DFT results

AlCuRh in Fmmm, no. 69 by DFT-PBE => unit cell volume (24 atoms) 338.6 Å³
HgPd₂ in I4/mmm, no. 139 by r2SCAN+rVV10 => unit cell volume (Z = 2) 98.22 Å³